Computed values

## Co2FeAl (P4/mmm)
PBE results
unit cell volume (Z = 1): 46.84 Å³

## Pd2ZnAl (Fm-3m)
MACE-MPA-0 (machine-learned potential) results
unit-cell volume: 231.2 Å³
number of atoms in the cell: 16